Simulation summary

crystal	symmetry	case	theory	isomer shift at Np nuclei (NpAl2 standard) [mm/s]
TaNpRb2S6	R-3m	237Np Mössbauer resonance	r²SCAN+rVV10	-22
NpBa2I8	C2/m	237Np Mössbauer resonance	DFT (r2SCAN)	3
NpIn2PbCl8	P2/m	237Np Mössbauer resonance	DFT (r2SCAN)	-3
NpNiBaS3	Cmcm	237Np Mössbauer resonance	DFT (r2SCAN)	8